{"formula": "ordered Mg4.5Zn0.5Ga", "sg": "No. 123", "xc": "r2SCAN", "B_0 [GPa]": 47}
{"formula": "AlCuZr", "sg": "No. 189", "xc": "r2SCAN", "B_0 [GPa]": 132}
{"formula": "Zn8Mg3Y", "sg": "No. 160", "xc": "r2SCAN", "B_0 [GPa]": 74}
{"formula": "VZr2N", "sg": "No. 71", "xc": "PBEsol", "B_0 [GPa]": 159}
{"formula": "Na2TeBr6", "sg": "No. 148", "xc": "r2SCAN+rVV10", "B_0 [GPa]": 14}
{"formula": "Ru3OsGa4Al4", "sg": "P4mm", "xc": "r2SCAN", "B_0 [GPa]": 188}
{"formula": "CsRbCa2Sb2", "sg": "P4mm", "xc": "PBEsol", "B_0 [GPa]": 19}
{"formula": "ZnMnSrP", "sg": "No. 129", "xc": "r2SCAN+rVV10", "B_0 [GPa]": 47}
{"formula": "Y4GeAsTe2", "sg": "P2/m", "xc": "r2SCAN+rVV10", "B_0 [GPa]": 71}
{"formula": "Sn2NaAgF6", "sg": "No. 146", "xc": "SevenNet-0 (machine-learned potential)", "B_0 [GPa]": 19}
{"formula": "Na2CuCrF7", "sg": "Pnma", "xc": "r2SCAN+U", "B_0 [GPa]": 52}
{"formula": "Zn9Pd2Ca", "sg": "No. 141", "xc": "r2SCAN", "B_0 [GPa]": 95}